Computed values

r²SCAN+rVV10 predicts that the YGa2(0001) [P6/mmm]/Cd(0001) [P6_3/mmc] interface, coincidence cell 3 has a separation work of 1.92 J m⁻², a shortest nearest-neighbor distance across the interface of 3.02 Å and a ΔΦ (film relative to the substrate) of -0.116 eV. DFT (r2SCAN) gives a (20-21) slab of NiAs-type scandium monotelluride a vacuum work function of 3.15 eV. hybrid DFT (HSE06) gives trigonal UPaPbS6 (space group No. 163) a theoretical direct gap E_g^dir of 1.42 eV. LAK gives HgMgSeTe (space group P-4m2) (remark: doubtful: it includes the strain energy of another functional's geometry) an E_f of -0.59 eV per atom. r²SCAN+rVV10 predicts that triclinic C16H12CdN10O6 (space group No. 2) has a n(N 2p) per atom summed over filled states of 3.1, a N 2p-band center vs. VBM (occupied states) of -4.31 eV, a n(H 1s) per atom summed over filled states of 0.7 and a H 1s-band center vs. VBM (occupied states) of -5.34 eV. hybrid DFT (HSE06) gives triclinic W4V5Bi4TlO32 (space group No. 1) a theoretical direct gap E_g^dir of 2.47 eV and a theoretical electronic band gap E_g with SOC included of 2.08 eV. DFT (r2SCAN) predicts that orthorhombic ordered Ga0.8Al0.2P (space group No. 44) has a total (electronic + ionic) dielectric constant of 11.0. DFT (r2SCAN) gives orthorhombic Ag2Ba2O5 (space group No. 55) a theoretical band gap of 0.00 eV. r²SCAN with HSE06 band edges gives C incorporated on the O sublattice in triclinic CaSi2O5 (space group No. 2) (Wyckoff site 2i, x = 0.07, y = 0.2, z = 0.39) (remark: further charges may be stable) a (4+/3+) thermodynamic transition level above the valence band edge of 1.35 eV, a (4+/3+) thermodynamic transition level below the conduction band edge of 5.59 eV, a (3+/2+) thermodynamic transition level above the valence band edge of 2.35 eV, a (3+/2+) thermodynamic transition level below the conduction band edge of 4.59 eV, a (2+/0) thermodynamic transition level above the valence band edge of 2.39 eV and a (2+/0) thermodynamic transition level below the conduction band edge of 4.55 eV. DFT (r2SCAN) gives tetragonal AlZnYCa (space group No. 99) a R(450 nm) of 57 %, a R(550 nm) of 55 %, a R(633 nm) of 52 % and a R(650 nm) of 51 %. DD-RSH-CAM gives alpha-quartz SiO2 (space group P3221) a strong-absorption onset (α = 10 μm⁻¹) of 12.43 eV, a reflectance R at λ = 589 nm of 3.150 %, a n(589 nm) of 1.432, an extinction coefficient at 589 nm of 0.000, a n(193 nm) of 1.478 and an extinction coefficient at 193 nm of 0.000. Experimentally, it has a refractive index of 1.55 (quartz, rounded). DFT (r2SCAN) gives trigonal BaZnBe2B2O6F2 (space group No. 147) (absolute temperature 300 K) an upper cut-off frequency enclosing 50% of the integrated spectral thermal conductivity κ(ω) for 100 nm grains of 114 cm^-1 and an upper cut-off frequency enclosing 90% of the integrated spectral thermal conductivity κ(ω) for 100 nm grains of 561 cm^-1. DFT (r2SCAN) predicts that tetragonal AlInMgO4 (space group No. 91) has a main Raman peak position of 750 cm^-1, a percentage contribution of the strongest mode to the total integrated Raman intensity of 56, an absolute Raman efficiency of the dominant peak of 170 ×10⁻⁹ per cm per sr, a Raman efficiency summed over all modes of 300 ×10⁻⁹ per cm per sr and an average high-frequency dielectric constant ε_∞ of 3.52. DFT (r2SCAN) predicts that trigonal AlMoSi (space group No. 153) has a modulus of the aluminum nuclear quadrupole coupling e²Qq/h of 7.76 MHz, a highest NQR transition frequency for Al of 2.33 MHz, an electric field gradient (EFG) V_zz at silicon nuclei of -1.97 ×10²¹ V/m² and an asymmetry parameter η of the Si EFG tensor of 0.01. DFT (r2SCAN) gives trigonal TiZrCS (space group No. 164) a mean net atomic charge of Zr from Bader analysis of 1.81 e, a mean net atomic charge of Ti from Bader analysis of 1.65 e, a mean net atomic charge of C from Bader analysis of -2.11 e and a mean net atomic charge of S from Bader analysis of -1.35 e. r²SCAN+rVV10 predicts that BaAg2Bi2 (space group P21/m) has a n(Ba 5p) per atom summed over filled states of 6.0, a centroid of the occupied Ba 5p PDOS (E_F = 0) of -13.94 eV, a n(Ag 4d) per atom summed over filled states of 9.9, a centroid of the occupied Ag 4d PDOS (E_F = 0) of -4.81 eV, a n(Bi 6s) per atom summed over filled states of 1.9 and a centroid of the occupied Bi 6s PDOS (E_F = 0) of -10.92 eV. DFT (r2SCAN) predicts that LiSmO2 (space group P21/c) (at 300 K) has a size of cubic forces relative to harmonic forces in per cent for classical thermal motion of 15, a four-phonon percentage of the total scattering rate of heat-carrying phonons of 15 and a percentage contribution of tunneling to thermal conductivity of 24. DFT (r2SCAN) gives triclinic Ti5Zr3Fe3Li4Na9O27 (space group No. 1) a net magnetization after relaxing the spin orientations of 0.00 T and a net magnetic moment per magnetic atom with unconstrained spin directions of 0.00 μB. DFT (r2SCAN) gives monoclinic CuLiF5 (space group No. 15) a modulus of the copper nuclear quadrupole coupling e²Qq/h of 42.3 MHz and a highest NQR transition frequency for Cu of 21.2 MHz. r²SCAN with HSE06's shift predicts that non-crystalline Si76N24 (density 2.386 g/cm³) (remark: a learned potential made the glass; this method failed a lab check: refractive index) has a n at 633 nm of 3.579. r²SCAN+rVV10 predicts that tetragonal BiTl2As (space group No. 122) (remark: with most of the surface rearranged) has a {001} Wulff area fraction of 2 %. hybrid DFT (HSE06) predicts that the vacancy-F pair (V_N–F_O) in orthorhombic Si2N2O (disilicon dinitride oxide) (space group No. 36) (remark: F_O–v_N(0) can rearrange into a lower defect; F_O–v_N can rearrange into a lower defect; the host may rearrange around F_O(0); v_N(0) can rearrange into a lower defect; v_N can rearrange into a lower defect) has a pair binding energy (energy cost of separating the pair) for neutral defects of 2.72 eV. GW (G0W0@HSE06) predicts that tetragonal ZrKCs2OF5 (space group No. 107) has a theoretical band gap of 8.05 eV. DFT (r2SCAN) gives CaAl2SiO6 (space group Cc) a max. thickness-shear k² of 1.0 %, a maximum effective transverse piezoelectric coefficient e_31,f of 0.33 C/m² and a largest piezoelectric energy harvesting (PEH) figure of merit of 1.4 GPa. r²SCAN with HSE06 band edges gives Li incorporated on the Mg sublattice in beta-magnesium orthosilicate (Wyckoff site 4a, (x, y, z) = (0, 0, 0), atomic chemical potentials minimizing the defect formation energy) (remark: further charges may be stable) a formation energy with the Fermi level at midgap of -0.31 eV. SevenNet-0 (machine-learned potential) gives cubic TaAlPb2O6 (space group No. 225) an incompressibility of 175 GPa. r²SCAN+rVV10 with HSE06 band edges predicts that O incorporated on the Cl sublattice in monoclinic BaPtCl6 (barium hexachloroplatinate) (space group No. 15) (Wyckoff position 8f (0.2, 0.49, 0.5), chemical potentials set by the host's decomposition products) has a formation energy with the Fermi level at midgap of 1.63 eV. hybrid DFT (HSE06) predicts that the vacancy-S pair (V_N–S_N) in cubic BN (boron nitride) (space group No. 216) (remark: S_N–v_N(0) can rearrange into a lower defect; S_N–v_N can rearrange into a lower defect; v_N can rearrange into a lower defect) has a pair binding energy (energy cost of separating the pair) for S_N (q = +1) + V_N (q = -1) → (S_N-V_N) (q = 0) of 2.29 eV. DD-RSH-CAM predicts that interstitial H in Ba2HfO4 (space group I4/mmm) has a (1+/1-) thermodynamic transition level above the valence band edge of 4.27 eV and a (1+/1-) thermodynamic transition level below the conduction band edge of 1.82 eV. hybrid DFT (HSE06) gives interstitial Cl in amorphous Si4O5N2 (mean over sites) (remark: this method missed its lab check in oxides; a learned potential made the glass; HSE06 spreads holes too much in silica; only 1 of 6 sites gave a value) an E_vert(0→+1) referenced to the valence band maximum of -0.62 eV, a vertical (Franck–Condon) 0 → +1 transition level below the CBM of 6.57 eV, an E_vert(-1→0) referenced to the valence band maximum of 0.40 eV and a vertical (Franck–Condon) -1 → 0 transition level below the CBM of 5.54 eV. DFT (r2SCAN) gives orthorhombic AuSr2F6 (space group No. 64) a maximum phonon frequency of 484 cm^-1, a highest Γ-point LO phonon wavenumber of 480 cm^-1, a mean vibrational frequency of 212 cm^-1, a first-moment Debye temperature of 406 K, a maximum phonon gap of 30 cm^-1 and a zero-point energy (ZPE) of 39.4 meV/atom. hybrid DFT (HSE06) predicts that C8H6S2 (space group P21/c) has a theoretical band gap of 3.21 eV.